GW (G0W0@PBE) gives ordered ZnS$_{0.5}$Se$_{0.5}$ [P$\bar{4}$m2, no. 115] (+4.5% isotropic strain within the (001) plane) a computed E$_{gap}$ of 2.35 eV.

DFT (PBE) predicts that In1 Y3 [Pm$\bar{3}$m, no. 221] (ISPIN = 1) has a computed E$_{gap}$ of 0.00 eV.

hybrid DFT (HSE06) gives BaBe2N2 [I4/mcm] a computed E$_{gap}$ of 2.32 eV.

GLLB-SC gives Al2 In1 N3 [I$\bar{4}$m2, no. 119] (-4.5% isotropic strain within the (001) plane) a computed E$_{gap}$ of 3.15 eV.

PW91 gives zinc-blende InP [F-43m] (+2% biaxial strain in the (111) plane) a computed E$_{gap}$ of 0.18 eV. As measured, InP (F-43m) has a band gap of 1.3 eV (p-type).

PBEsol+D3 gives ordered HgS$_{0.6}$Se$_{0.4}$ [R3m, no. 160] a computed E$_{gap}$ of 0.00 eV.

DFT (PBEsol) gives a (11$\bar{2}$0)-oriented surface of WC-type WN (film thickness 8.5 Å) a computed E$_{gap}$ of 0.00 eV.

HSE06+D3 gives In2 Te4 Zn1 [Fd$\bar{3}$m, no. 227] a computed E$_{gap}$ of 0.68 eV. Experiment gives In2 Te4 Zn1 (phase not stated) a band gap of 1.35 eV (300 K, indirect, unpolarized, reflection).

hybrid DFT (HSE06) predicts that elpasolite caesium silver indium chloride has a computed E$_{gap}$ of 2.42 eV.

DFT (r2SCAN) gives O2 Sn1 Zn1 [P2$_{1}$/m, no. 11] a computed E$_{gap}$ of 1.08 eV.

HSE06@PBE gives Cl1 F1 Li2 [P4/mmm, no. 123] a computed E$_{gap}$ of 7.87 eV.

r2SCAN+U predicts that Ag3 F14 V2 [P$\bar{1}$, no. 2] has a computed E$_{gap}$ of 0.27 eV.